{"formula": "ordered Cs0.5RbLi0.5O", "sg": "#58", "xc": "r²SCAN+rVV10 shifted to the HSE06 gap", "refractive index at 589 nm (along a)": 1.84, "refractive index at 589 nm (along b)": 1.79, "refractive index at 589 nm (along c)": 1.87}
{"formula": "cesium molybdenum fluoride (CsMoF5)", "sg": "#15", "xc": "r²SCAN+U", "field gradient Vzz (Cs) [×10²¹ V/m²]": 1.26, "field gradient's asymmetry (Cs)": 0.21, "quadrupole coupling size (Cs) [MHz]": 0.104, "highest NQR line (Cs) [MHz]": 0.022, "field gradient Vzz (Mo) [×10²¹ V/m²]": -1.62, "field gradient's asymmetry (Mo)": 0.29}
{"formula": "zinc-blende ZnS", "case": "diffusion of zinc-site magnesium via zinc vacancies, q = -2", "xc": "CCSD(T) embedded in RPA+", "remark": "this method missed its lab check", "migration barrier (in all three dimensions) [eV]": 1.29}
{"formula": "Zr-Ni-Ir-Zn compound Zr3NiIr2Zn3", "sg": "#189", "xc": "DFT (r2SCAN)", "colour CIELAB (L*)": 80, "colour CIELAB (a*)": -3, "colour CIELAB (b*)": 1, "colour CIELAB (C*)": 3}
{"formula": "Ti-Ga compound Ti5Ga4", "sg": "#193", "xc": "DFT (r2SCAN)", "states at the Fermi level per eV per atom of its element (Ti 3d)": 1.21, "states at the Fermi level per eV per atom of its element (Ga 4s)": 0.015, "states at the Fermi level per eV per atom of its element (Ga 4p)": 0.27}
{"formula": "silver bismuth oxide (Ag4Bi2O5)", "sg": "#52", "xc": "DFT (r2SCAN)", "nearest neighbours (Ag–O) [Å]": 2.09, "nearest neighbours (Bi–O) [Å]": 2.10}
{"formula": "ZrPd5Zn4", "sg": "P4/mmm", "case": "(110) surface, 8.5 Å film", "xc": "hybrid DFT (HSE06)", "remark": "doubtful: it includes the strain energy of another functional's geometry", "surface energy [J/m²]": 1.35}
{"formula": "aluminium arsenite", "sg": "#62", "case": "(111) facet", "xc": "DFT (r2SCAN)", "surface energy [J/m²]": 0.30}
{"formula": "indium tin nitride (In2SnN2)", "sg": "#194", "case": "(0001) facet", "xc": "DFT (r2SCAN)", "work function [eV]": 3.31}
{"formula": "barium gallium oxide (Ba3GaO5)", "sg": "#140", "xc": "DFT (r2SCAN)", "states at the Fermi level [per eV per atom]": 0.58}
{"formula": "Na2GaBS4", "sg": "I-4", "xc": "DFT (r2SCAN)", "formation energy [eV per atom]": -0.98}
{"formula": "Sc7C2Cl10", "sg": "#12", "xc": "DFT (r2SCAN)", "formation energy [eV per atom]": -2.06}
{"formula": "C14H14CdCl2N2O4", "sg": "#2", "xc": "r²SCAN+rVV10", "hole mass (along b) [m_e]": 1.3, "hole mass (at 9° from c) [m_e]": 5.1}
{"formula": "barium gallium nitride (Ba3Ga2N4)", "sg": "#52", "case": "hole-type charge carriers", "xc": "HSE06 + SOC", "Seebeck coefficient at 600 K (doping 1e+18 per cm³) [μV/K]": 761, "Seebeck coefficient at 600 K (doping 1e+19 per cm³) [μV/K]": 563, "Seebeck coefficient at 600 K (doping 1e+20 per cm³) [μV/K]": 365, "Seebeck coefficient at 600 K (doping 1e+21 per cm³) [μV/K]": 174}
{"formula": "cadmium tin mercury telluride (Cd2SnHg3Te6)", "sg": "#8", "case": "6 GPa", "xc": "SG4", "density of states within about 0.4 eV of the Fermi level [states/eV per atom]": 0.338}
{"formula": "potassium beryllium phosphide (K4BeP2)", "sg": "#166", "case": "CB electrons", "xc": "HSE06 + SOC", "highest power factor over relaxation time (300 K) [×10¹⁰ W/(m K² s)]": 2.3, "highest power factor over relaxation time (600 K) [×10¹⁰ W/(m K² s)]": 6.4, "highest power factor over relaxation time (900 K) [×10¹⁰ W/(m K² s)]": 11}